At the HSE06+SOC level, holes in the valence band of corundum-type Mg4Nb2O9 shows a maximum PF/τ at 300 K of 17 ×10¹⁰ W/(m K² s), a maximum PF/τ at 600 K of 24 ×10¹⁰ W/(m K² s) and a maximum PF/τ at 900 K of 23 ×10¹⁰ W/(m K² s). According to r2SCAN+SOC, holes in the valence band of MgSc2HfN4 (space group P2/m) (remark: The undoped crystal's own electrons and holes change the coefficient by 10 μV/K or more up to 10¹⁸ per cm³ at 300 K, up to 10²⁰ at 600 K and up to 10²⁰ at 900 K, and the second set's often at heavier doping and lower temperature too. Those values, of which some even have their sign reversed, hang on the gap, and on giving electrons and holes the same relaxation time. r2SCAN usually makes a gap too narrow. HSE06 gives these bands a gap of 0.72 eV) has a maximum PF/τ at 300 K of 8.6 ×10¹⁰ W/(m K² s), a maximum PF/τ at 600 K of 26 ×10¹⁰ W/(m K² s) and a maximum PF/τ at 900 K of 48 ×10¹⁰ W/(m K² s). According to r2SCAN+SOC, mobile electrons in Ag2CdGeTe2Se2 (space group C2) (remark: The undoped crystal's own electrons and holes change the coefficient by 10 μV/K or more up to 10¹⁸ per cm³ at 600 K and up to 10¹⁹ at 900 K, and the second set's often at heavier doping and lower temperature too. Those values hang on the gap, and on giving electrons and holes the same relaxation time. r2SCAN usually makes a gap too narrow. HSE06 gives these bands a gap of 0.67 eV) has a maximum PF/τ at 300 K of 3.5 ×10¹⁰ W/(m K² s), a maximum PF/τ at 600 K of 11 ×10¹⁰ W/(m K² s) and a maximum PF/τ at 900 K of 21 ×10¹⁰ W/(m K² s). At the r2SCAN+SOC level, holes in the valence band of K2WO4 (space group C2/m) shows a maximum PF/τ at 300 K of 5.5 ×10¹⁰ W/(m K² s), a maximum PF/τ at 600 K of 7.6 ×10¹⁰ W/(m K² s) and a maximum PF/τ at 900 K of 8.6 ×10¹⁰ W/(m K² s). At the HSE06+SOC level, holes in the valence band of BaGaTaO5 (space group C2/c) shows a maximum PF/τ at 300 K of 12 ×10¹⁰ W/(m K² s), a maximum PF/τ at 600 K of 18 ×10¹⁰ W/(m K² s) and a maximum PF/τ at 900 K of 22 ×10¹⁰ W/(m K² s). According to r2SCAN+SOC, holes in Al2AsP (space group P-4m2) has a maximum PF/τ at 300 K of 14 ×10¹⁰ W/(m K² s), a maximum PF/τ at 600 K of 48 ×10¹⁰ W/(m K² s) and a maximum PF/τ at 900 K of 89 ×10¹⁰ W/(m K² s). At the r2SCAN+SOC level, holes in the valence band of rock-salt BaSe (space group Fm-3m) shows a maximum power factor divided by relaxation time at 300 K with a Seebeck coefficient magnitude of at least 100 μV/K of 13 ×10¹⁰ W/(m K² s). At the HSE06+SOC level, holes in BaIn(BF4)F2 (space group P1) shows a maximum PF/τ at 300 K of 9.3 ×10¹⁰ W/(m K² s), a maximum PF/τ at 600 K of 19 ×10¹⁰ W/(m K² s) and a maximum PF/τ at 900 K of 24 ×10¹⁰ W/(m K² s). According to r2SCAN+SOC, holes in the valence band of Sm2O2(CN2) (space group P-3m1) has a maximum PF/τ at 300 K of 18 ×10¹⁰ W/(m K² s), a maximum PF/τ at 600 K of 42 ×10¹⁰ W/(m K² s) and a maximum PF/τ at 900 K of 54 ×10¹⁰ W/(m K² s). At the HSE06+SOC level, mobile electrons in CaSn2Se3 (space group Immm) shows a maximum power factor divided by relaxation time at 300 K with a Seebeck coefficient magnitude of at least 100 μV/K of 12 ×10¹⁰ W/(m K² s). At the r2SCAN+SOC level, mobile electrons in Cs2Pd3S4 (space group Fmmm) shows a maximum PF/τ at 300 K of 25 ×10¹⁰ W/(m K² s), a maximum PF/τ at 600 K of 37 ×10¹⁰ W/(m K² s) and a maximum PF/τ at 900 K of 39 ×10¹⁰ W/(m K² s). At the r2SCAN+SOC level, holes in the valence band of BaS3 (space group P-42_1m) shows a maximum PF/τ at 300 K of 11 ×10¹⁰ W/(m K² s), a maximum PF/τ at 600 K of 31 ×10¹⁰ W/(m K² s) and a maximum PF/τ at 900 K of 41 ×10¹⁰ W/(m K² s).